Compound & Symmetry & Method & Remark & Result \\
\hline
cubic Mn$_{2}$VSi & Fm$\bar{3}$m, no. 225 & r²SCAN & - & total magnetic moment per formula unit 1.0 μB \\
L10 NiPt & P4/mmm, no. 123 & GGA-PBEsol & - & net moment per formula unit 0.95 μB \\
tetragonal Fe$_{8}$SbAs$_{3}$ & I4mm, no. 107 & HSE & another spin order may be lower & magnetic moment per formula unit 24.74 μB \\
ZnGeTe5 & I-4 & r²SCAN+rVV10 & - & total magnetic moment 0.00 μB per formula unit \\
cubic AgNi$_{2}$S$_{4}$ & Fd$\bar{3}$m, no. 227 & r²SCAN & - & total magnetic moment 1.00 μB per formula unit \\
α-MnSO$_{4}$ & - & r²SCAN+U+rVV10 & - & total magnetic moment 0.00 μB/formula unit \\
MgCoO2 & P4/mmm & r²SCAN+U & - & total spin moment per formula unit 0.00 μB \\
CaLaNi10 & P6/mmm & r²SCAN & - & total magnetic moment 4.42 μB per formula unit \\